RbAgHfTe3 (P21/m) | r2SCAN + spin-orbit coupling | valence spin splitting: 0.00 meV | valence spin splitting coefficient α: 0.00 eV Å | conduction spin splitting: 0.00 meV | conduction spin splitting coefficient α: 0.00 eV Å
ordered TiTaSe0.75S0.25 (I4mm) | rVV10 (remark: without LO-TO splitting) | highest zone-center phonon: 312 cm⁻¹
ordered In0.875Al0.125As (F-43m), H in an interstitial position, growth conditions most conducive to defect formation | r2SCAN+rVV10 with HSE06 band edges (remark: further charges may be stable) | formation energy with Fermi level in mid gap: 1.59 eV
Ru4Ba2Ge3As (Amm2) | r²SCAN | absorption of a small sphere in water (400 to 700 nm): 15 μm²/μm³ | absorption of a small sphere in water (700 to 1350 nm): 7.9 μm²/μm³
Y2GeSi (Amm2) | r²SCAN | permittivity at 633 nm (ε1): 6.5 | permittivity at 633 nm (ε2): 13
Ir2RuMn (I4/mmm) | r²SCAN | states at the Fermi level: 0.76 per eV per atom
CoFe2Zr3 (P4/mmm) | r2SCAN + spin-orbit coupling | orbital moments (spins along c, Co): 0.050 μB | orbital moments (spins along a, Co): 0.050 μB
Au14Zr32C16PS (P21/m) | r²SCAN | formation energy: -0.83 eV per atom